Formula & Space group & Method & Result \\
\hline
Ti3C2As & P63/mmc & DFT-r2SCAN & nearest neighbours (Ti–C) 2.12 Å; nearest neighbours (Ti–As) 2.62 Å \\
Pr2Bi & I4/mmm & r2SCAN+rVV10 & interband ε2 (3 eV) 11; interband ε2 (5 eV) 12 \\